Simulation summary

| Formula | Symmetry | Theory | net magnetization [μB per atom] |
|---|---|---|---|
| Ru2SiO6 | P-421m, tetragonal | r2SCAN meta-GGA | 0.00 |